Simulation summary

Pd8Ga in I4/mmm by r2SCAN -> ρλ figure of merit along the worst transport axis 7.90 ×10⁻¹⁶ Ω m²